DFT results

r²SCAN+rVV10 gives AuPO4 in C2/c a maximum M2 (longitudinal acoustic mode) of 34.36 10⁻¹⁵ s³/kg, a max. Brillouin FOM (n⁷p²/ρv) of 423 10⁻⁹ m² s/kg and a pressure coefficient of the mean refractive index of 21.75 10⁻³ per GPa.